Simulation summary

BiLu2OF7 [Cm] was studied in DFT-HSE06, where its cell volume V equals 316.1 Å³ and its number of formula units Z equals 2.
CdCaO2 [Pnma] was studied in r2SCAN+D4, where its cell volume V equals 216.4 Å³ and its number of atoms in the cell equals 16.
KTlH2F4 [I422] was studied in DFT-r2SCAN, where its cell volume V (Z = 2) equals 230.9 Å³ and its volume per atom equals 14.43 Å³.
Within DFT-r2SCAN, LaY2Mg3Ir2Pt [Amm2] is found to have a cell volume V of 383.8 Å³, a number of atoms in the cell of 18 and a volume per atom of 21.32 Å³.
GeTiO3 [R-3] was studied in rev-vdW-DF2, where its cell volume V (hexagonal axes) equals 422.9 Å³ and its number of atoms in the cell equals 30.
Fe6CoMn [R-3m] was studied in MACE-MPA-0 (machine-learned potential), where its cell volume V (hexagonal axes) equals 278.3 Å³ and its number of formula units Z equals 3.
Within HISS+SOC, TaSrO3 [P4/mbm] is found to have a cell volume V (10 atoms) of 128.8 Å³ and a volume per atom of 12.88 Å³.
Within DFT-r2SCAN, Rb [I4/mmm] is found to have a cell volume V (2 atoms) of 189.7 Å³.
CdMg3Se4 [Cmmm] was studied in SevenNet-0 (machine-learned potential), where its cell volume V (16 atoms) equals 347.0 Å³.
Within PET-OMat-S (machine-learned potential), GaInCuAuTe3Se [P1] is found to have a cell volume V of 237.5 Å³ and a number of formula units Z of 1.
Pt8Hf [I4/mmm] was studied in GFN1-xTB (tight binding), where its cell volume V equals 325.3 Å³, its number of formula units Z equals 2 and its volume per atom equals 18.07 Å³.
Within DFT (LDA), Nb2PtTe6 [C2/m] is found to have a cell volume V of 451.6 Å³ and a number of atoms in the cell of 18.
Within MACE-MPA-0 (machine-learned potential), GaAgOSe [R3m] is found to have a cell volume V (hexagonal axes, Z = 3) of 190.2 Å³.
Within rev-vdW-DF2, C [Fmmm] is found to have a cell volume V of 70.24 Å³ and a number of atoms in the cell of 8.
delta-TaN [Fm-3m] was studied in r2SCAN-L, where its cell volume V equals 86.00 Å³ and its number of formula units Z equals 4.
Na2SiOS2 [Cmc21] was studied in HSE06+D3, where its cell volume V (24 atoms) equals 456.2 Å³.
NiTe2 [Pa-3] was studied in DFT-PBEsol, where its cell volume V equals 250.5 Å³ and its number of formula units Z equals 4.
Within DFT-r2SCAN, alpha-RbN3 is found to have a cell volume V of 298.2 Å³, a number of formula units Z of 4 and a volume per atom of 18.64 Å³.
C15 TaV2 [Fd-3m] was studied in HSE06+D3, where its cell volume V equals 337.4 Å³ and its number of atoms in the cell equals 24.
TiHf7O16 [P-1] was studied in DFT-r2SCAN, where its cell volume V equals 543.8 Å³, its number of formula units Z equals 2 and its volume per atom equals 11.33 Å³.
CuHg2GaTe4 [I-4] was studied in GAM, where its cell volume V (Z = 2) equals 553.1 Å³ and its volume per atom equals 34.57 Å³.
Within r2SCAN+rVV10, at 300 K with vibrations, rock-salt BaS [Fm-3m] is found to have a cell volume V (8 atoms) of 264.2 Å³.
PtIrTiLi [F-43m] was studied in DFT-r2SCAN, where its cell volume V (Z = 4) equals 219.7 Å³.
ZnBeGe2As4 [I-4] was studied in DFT-r2SCAN, where its cell volume V equals 337.9 Å³, its number of atoms in the cell equals 16 and its volume per atom equals 21.12 Å³.